Calculated properties

trigonal BaZr(AsO4)2 (P-3) / r²SCAN / hole mass (in the ab plane) 4.3 m_e / hole mass (along c) 7.1 m_e